| crystal | space group | functional | remark | net moment per formula unit [μB] |
|---|---|---|---|---|
| monoclinic C12H20N2O2 | C2/c | r2SCAN+rVV10 | - | 1.00 |
| orthorhombic AlPdGd | Pnma | PBEsol+U | other calculations of this phase find no net moment | 7.30 |
| SrPt2 | Fd-3m | r2SCAN | - | 0.00 |
| tetragonal GaInTl2Te4 | I-42m | r2SCAN+rVV10 | - | 0.00 |